First-principles data

1. Ag5PTe2S4 (Amm2): r²SCAN energy above hull 61 meV/atom, cohesive energy 2.98 eV/atom, states at Fermi level 0.05 per eV per atom, unenhanced Sommerfeld coefficient 1.3 mJ/(mol K²), density 5.71 g/cm³, formation energy with spin-orbit coupling -0.139 eV/atom
2. La2Ni4InGe3 (P-4m2): r²SCAN energy above hull 13 meV/atom, cohesive energy 4.68 eV/atom, states at Fermi level 0.68 per eV per atom, unenhanced Sommerfeld coefficient 16.0 mJ/(mol K²), density 7.87 g/cm³
3. Yb3SbIBr2 (P4/mmm): r2SCAN+rVV10 energy above hull 27 meV/atom, cohesive energy 3.71 eV/atom, states at Fermi level 0.10 per eV per atom, unenhanced Sommerfeld coefficient 1.75 mJ/(mol K²), density 6.88 g/cm³, formation energy with spin-orbit coupling -1.678 eV/atom
4. Ba2Pd6AgSb (C2/m): r²SCAN energy above hull 72 meV/atom, cohesive energy 3.93 eV/atom, states at Fermi level 0.36 per eV per atom, unenhanced Sommerfeld coefficient 8.4 mJ/(mol K²), density 8.14 g/cm³, formation energy with spin-orbit coupling -0.512 eV/atom
5. Zr4FeSe (Pnma): r²SCAN energy above hull 78 meV/atom, cohesive energy 5.49 eV/atom, states at Fermi level 0.74 per eV per atom, unenhanced Sommerfeld coefficient 10.38 mJ/(mol K²), density 7.07 g/cm³
6. Ca6Sb2ON (Fm-3m): r²SCAN energy above hull 41 meV/atom, cohesive energy 4.10 eV/atom, states at Fermi level 0.22 per eV per atom, unenhanced Sommerfeld coefficient 5.1 mJ/(mol K²), density 3.83 g/cm³, formation energy with spin-orbit coupling -1.580 eV/atom
7. TaPd5P (P4/mmm): r²SCAN energy above hull 68 meV/atom, cohesive energy 5.00 eV/atom, states at Fermi level 0.59 per eV per atom, unenhanced Sommerfeld coefficient 9.73 mJ/(mol K²), density 11.56 g/cm³, formation energy with spin-orbit coupling -0.452 eV/atom
8. Ba5YO6 (C2/m): r²SCAN energy above hull 33 meV/atom, cohesive energy 5.47 eV/atom, states at Fermi level 0.16 per eV per atom, unenhanced Sommerfeld coefficient 4.7 mJ/(mol K²), density 6.16 g/cm³